First-principles data

## sulvanite-type Cu3TaS4
r²SCAN results
shear modulus: 27 GPa
Young's modulus: 67 GPa

## orthorhombic La3Ir2Cu2Ge4 [No. 71]
r²SCAN results
plasma frequency: 3.21 eV
rms Fermi velocity: 3.82 ×10⁵ m/s
resistivity times mean free path: 19.5 ×10⁻¹⁶ Ω m²
lowest plasma frequency: 2.99 eV
highest plasma frequency: 3.54 eV
resistivity times mean free path along best axis: 18.8 ×10⁻¹⁶ Ω m²

## orthorhombic MnSe2 [No. 64]
r2SCAN+rVV10 results
colour CIELAB (L*): 71
colour CIELAB (a*): 2
colour CIELAB (b*): -3
colour CIELAB (C*): 4

## orthorhombic YMgZn3 [No. 63]
r²SCAN results
interband ε2 (0.5 eV): 116
interband ε2 (0.75 eV): 67
interband ε2 (1 eV): 40
interband ε2 (1.25 eV): 29
interband ε2 (1.5 eV): 24
interband ε2 (2 eV): 16

## Pd2Ag7 [P-31m], (10-10) surface, 4.3 Å film
r²SCAN results
remark: doubtful
work function: 4.29 eV

## hexagonal LaPO4 [No. 180]
r²SCAN results
electronic permittivity: 2.79
ionic permittivity: 5.59
refractive index: 1.67
birefringence: 0.089
reflectance below the gap: 0.063
electronic polarisability: 8.71 Å³ per formula unit
experiment: LaPO4 (monazite, P21/c): refractive index 1.787 (at 589 nm, middle principal value)

## orthorhombic NaHfBO4 [No. 62]
HSE results
volume: 10.6 Å³/atom

## tetragonal MgGa2GeN4 [No. 121], missing magnesium atom (v_{Mg}), optimal growth conditions for forming the defect
r2SCAN with HSE06 band edges results
formation energy with Fermi level at valence band top (charge +4): 5.02 eV
formation energy with Fermi level at valence band top (charge +2): 5.58 eV
formation energy with Fermi level at valence band top (charge -1): 7.36 eV
formation energy with Fermi level at valence band top (charge -2): 9.34 eV